First-principles data

r2SCAN meta-GGA run on K3MnCr2Se6 (C2/m) finished: Se 4p electron count per atom (filled states) = 4.9, centre of gravity of the occupied Se 4p states with respect to the Fermi energy = -2.78 eV
r2SCAN meta-GGA run on tetragonal ScZrZnAl intermetallic (P4mm) finished: Al 3p electron count per atom (filled states) = 2.5, centre of gravity of the occupied Al 3p states with respect to the Fermi energy = -2.71 eV
r2SCAN meta-GGA run on orthorhombic Y3Rh3In2Sn intermetallic (Amm2) finished: In 5p electron count per atom (filled states) = 2.1, centre of gravity of the occupied In 5p states with respect to the Fermi energy = -2.54 eV, Sn 5s electron count per atom (filled states) = 1.3, centre of gravity of the occupied Sn 5s states with respect to the Fermi energy = -8.00 eV, Sn 5p electron count per atom (filled states) = 2.7, centre of gravity of the occupied Sn 5p states with respect to the Fermi energy = -3.02 eV
r2SCAN meta-GGA run on Ba4LaIr3O12 (C2/m) finished: Ir 5d electron count per atom (filled states) = 6.5, mean energy of the filled iridium 5d states measured from the valence band edge = -4.10 eV, O 2p electron count per atom (filled states) = 4.9, mean energy of the filled oxygen 2p states measured from the valence band edge = -3.66 eV
r2SCAN meta-GGA run on orthorhombic NaNb3O8 (sodium niobium oxide) (Pmmn) finished: Nb 4d electron count per atom (filled states) = 2.5, mean energy of the filled niobium 4d states measured from the valence band edge = -3.26 eV, O 2p electron count per atom (filled states) = 4.8, mean energy of the filled oxygen 2p states measured from the valence band edge = -2.04 eV
r2SCAN meta-GGA run on hexagonal EuAlSn intermetallic (P63/mmc) finished: Eu 5d electron count per atom (filled states) = 1.7, centre of gravity of the occupied Eu 5d states with respect to the Fermi energy = -2.94 eV, Eu 4f electron count per atom (filled states) = 6.9, centre of gravity of the occupied Eu 4f states with respect to the Fermi energy = -0.44 eV, Al 3p electron count per atom (filled states) = 1.9, centre of gravity of the occupied Al 3p states with respect to the Fermi energy = -3.30 eV
r2SCAN meta-GGA run on cubic Na3OBr (Pm-3m) finished: O 2p electron count per atom (filled states) = 5.4, mean energy of the filled oxygen 2p states measured from the valence band edge = -0.28 eV, Br 4p electron count per atom (filled states) = 5.7, mean energy of the filled bromine 4p states measured from the valence band edge = -3.26 eV
r2SCAN meta-GGA run on Au3Al (Immm) finished: Au 5d electron count per atom (filled states) = 9.7, centre of gravity of the occupied Au 5d states with respect to the Fermi energy = -5.15 eV, Al 3p electron count per atom (filled states) = 2.4, centre of gravity of the occupied Al 3p states with respect to the Fermi energy = -4.71 eV